Compound & Symmetry & System & Method & Remark & Result \\
\hline
orthorhombic FeAt$_{2}$ & Ibam & - & r2SCAN+rVV10 shifted to the HSE06 gap & - & photon energy hν at the 10 per micron onset of direct absorption 1.99 eV; theoretical maximum power conversion efficiency of a 0.5 μm thick solar cell from direct absorption 24.9 % \\
rhombohedral PbSnPoSe & R3m & - & r2SCAN+rVV10 & - & number of 6s electrons per lead atom in filled states 1.9; centre of gravity of the occupied Pb 6s states with respect to the top of the valence band -8.13 eV; number of 6p electrons per lead atom in filled states 1.8; number of 5s electrons per tin atom in filled states 1.9; centre of gravity of the occupied Sn 5s states with respect to the top of the valence band -6.21 eV; number of 5p electrons per tin atom in filled states 1.9 \\
tetragonal La$_{2}$NiPt$_{3}$As$_{4}$ & P$\bar{4}$m2 & - & r2SCAN & - & reflectivity at 450 nm 45 %; reflectivity at 550 nm 46 %; reflectivity at 633 nm 46 %; reflectivity at 650 nm 46 % \\
tetragonal Ba$_{2}$HfO$_{4}$ & I4/mmm & T/K = 600 & r2SCAN & - & frequency at 50% cumulative lattice thermal conductivity 57 1/cm; frequency at 90% cumulative lattice thermal conductivity 326 1/cm \\
Co3Ga2Ge & Cmmm & - & r2SCAN & - & unscreened Drude plasma frequency ħω_p 5.59 eV; smallest principal value of unscreened ħω_p 5.24 eV; solar absorptance α$_{s}$ (opaque) 47 %; daylight transmission at 10 nm thickness 30 %; mean ε2 over 800–2500 nm (interband only, no Drude term) 8.7 \\
monoclinic RuAsTe & P2$_{1}$/c & - & r2SCAN & - & m$_{h}$ at 6° to [100] 0.68 m₀; m$_{h}$* along b 0.74 m₀; hole effective mass at 6° from the c* axis 1.4 m₀ \\
Zn2Si2SbAs3 & C2 & - & r2SCAN + spin-orbit coupling & The undoped crystal's own electrons and holes change the coefficient by 10 μV/K or more up to 10¹⁸ per cm³ at 900 K, and the second set's often at heavier doping and lower temperature too. Those values hang on the gap, and on giving electrons and holes the same relaxation time. r2SCAN usually makes a gap too narrow. HSE06 gives these bands a gap of 1.29 eV & intrinsic conductivity normalised by the relaxation time τ at 600 K 0.00027 ×10¹⁸ per Ω m s; intrinsic conductivity normalised by the relaxation time τ at 900 K 0.014 ×10¹⁸ per Ω m s \\
Ca5Pd2Bi & I4/mcm & - & r2SCAN & - & reflectivity at 450 nm 39 %; reflectivity at 550 nm 40 %; reflectivity at 633 nm 42 %; reflectivity at 650 nm 42 % \\
K3Cr3TaSe8 & R-3m & - & r2SCAN+rVV10 & - & mean atoms-in-molecules (AIM) basin volume for K 21.1 Å^3; mean atoms-in-molecules (AIM) basin volume for Cr 10.9 Å^3; mean atoms-in-molecules (AIM) basin volume for Ta 14.1 Å^3; mean atoms-in-molecules (AIM) basin volume for Se 31.8 Å^3 \\
orthorhombic Li$_{2}$La$_{2}$Si$_{3}$ & Cmcm & - & r2SCAN & - & shear modulus G 48.4 GPa; elastic modulus 116 GPa; Poisson's ratio (μ) 0.20; D$_{calc}$ 4.23 g cm⁻³; bulk modulus −V(∂P/∂V) 65.4 GPa; A$_{U}$ 0.27 \\
hexagonal VS & P$\bar{6}$m2 & - & r2SCAN & - & number of 3d electrons per vanadium atom in filled states 4.1; centroid of the occupied V 3d PDOS (E$_{F}$ = 0) -2.66 eV; number of 3p electrons per sulfur atom in filled states 4.5; centroid of the occupied S 3p PDOS (E$_{F}$ = 0) -6.06 eV \\
triclinic Lu$_{3}$AuO$_{6}$ & P$\bar{1}$ & - & HSE06 & - & D$_{calc}$ 10.50 g cm⁻³; average nearest-neighbour interatomic distance 2.085 Å; unit-cell parameter a 3.483 Å; length of lattice vector b 5.455 Å; unit-cell parameter c 6.971 Å; mean distance d$_{avg}$ of the 4 nearest atoms from the Au site 1.990 Å \\
triclinic C$_{11}$H$_{14}$ClNO$_{3}$S & P$\bar{1}$ & - & r2SCAN + spin-orbit coupling & - & spin splitting ΔE$_{VB}$ 0.00 meV; linear-in-k valence-band spin-splitting parameter 0.00 eV Å; spin-orbit-induced spin splitting in the conduction band 0.00 meV; spin-splitting coefficient α for conduction electrons 0.00 eV Å \\
rock salt LuBi & - & - & r2SCAN+rVV10 & - & plasma frequency for light polarized along a 2.37 eV; ω$_{p}$ (E ∥ b) 2.37 eV; c-axis plasma frequency 2.37 eV; largest principal value of the plasma frequency tensor 2.37 eV \\
rhombohedral BaMnMo$_{2}$O$_{8}$ & R$\bar{3}$ & - & HSE06 & - & max. abs. magnetic moment per Mn atom (within atomic spheres) 4.25 Bohr magnetons \\
rhombohedral Ga$_{4}$BP$_{4}$Sb(11$\bar{2}$0) surface & R3m & 3.8 Å thick film & HISS & doubtful: this k-mesh is coarse for a metal & surface electron affinity χ 3.68 eV \\
tetragonal Ba$_{2}$GaO$_{3}$Br & P4/nmm & lattice fixed to that of Ba$_{2}$InO$_{3}$Br & r2SCAN & - & softest optical mode frequency at q = 0 (negative if unstable) -184.7 1/cm; average ε$_{∞}$ 4.115; isotropically averaged refractive index n(λ → ∞) 2.029; birefringence n$_{∥}$ − n$_{⊥}$ relative to the optic axis -0.104 \\
monoclinic ZrO$_{2}$ & P2$_{1}$/c & Ti-vacancy pair (Ti$_{\mathrm{Zr}}$–V$_{\mathrm{O}}$) & HSE06 & - & pair binding energy for Fermi energy at mid-gap (positive if bound) 0.51 eV; pair binding energy for neutral pair from neutral constituents (positive if bound) 0.85 eV \\
tetragonal La$_{4}$Fe$_{3}$IrSi$_{4}$ & P$\bar{4}$m2 & - & r2SCAN & - & D$_{calc}$ 6.86 g cm⁻³ \\
cubic Y$_{2}$O$_{3}$ & Ia$\bar{3}$ & Ca-Si pair (Ca$_{\mathrm{Y}}$–Si$_{\mathrm{Y}}$) & HSE06 & - & pair binding energy for Fermi energy at mid-gap (positive if bound) 0.46 eV; pair binding energy for neutral pair from neutral constituents (positive if bound) 4.81 eV \\
HP2-SiS2 & P21/c & (100) surface, ending in 2 S over Si & r2SCAN & - & offset of occupied surface levels above the VB edge 0.43 eV; direction-averaged surface stress (tensile positive) 0.0 N/m \\
LaRu2AlC & Cmcm & - & r2SCAN & - & real part ε$_{1}$ of the complex permittivity for 633 nm light -0.88; imaginary dielectric function ε$_{2}$(633 nm) 21 \\
RbK2PbF8 & P2/m & - & r2SCAN shifted to the HSE06 gap & - & RI at 589 nm (along c) 1.40; RI at 589 nm (along b) 1.42; index of refraction for a-polarized light (589 nm) 1.52 \\
orthorhombic Cu$_{3}$As & Pmmn & - & r2SCAN & - & D(E$_{F}$) 0.19 per eV per atom \\